Simulation summary

NbVFe$_{4}$ (F$\bar{4}$3m) by DFT-r2SCAN => field gradient Vzz (Nb) 0.00 ×10²¹ V/m², field gradient Vzz (V) 0.00 ×10²¹ V/m², field gradient Vzz (Fe) -5.13 ×10²¹ V/m², field gradient's asymmetry (Fe) 0.00
MnCr$_{2}$HfS$_{6}$ (R3) by DFT-r2SCAN => field gradient Vzz (Mn) 0.62 ×10²¹ V/m², field gradient's asymmetry (Mn) 0.00, quadrupole coupling size (Mn) 4.91 MHz, highest NQR line (Mn) 1.47 MHz, field gradient Vzz (Hf) 1.63 ×10²¹ V/m², field gradient's asymmetry (Hf) 0.00
SrCaMnTe$_{3}$ (Cmcm) by r²SCAN+rVV10 => field gradient Vzz (Sr) -2.92 ×10²¹ V/m², field gradient's asymmetry (Sr) 0.11, quadrupole coupling size (Sr) 21.5 MHz, highest NQR line (Sr) 3.59 MHz, field gradient Vzz (Ca) 0.54 ×10²¹ V/m², field gradient's asymmetry (Ca) 0.07
Rh$_{2}$TaSi (I4/mmm) by DFT-r2SCAN => field gradient Vzz (Rh) 1.14 ×10²¹ V/m², field gradient's asymmetry (Rh) 0.00, field gradient Vzz (Ta) -0.85 ×10²¹ V/m², field gradient's asymmetry (Ta) 0.00, quadrupole coupling size (Ta) 65.2 MHz, highest NQR line (Ta) 14.0 MHz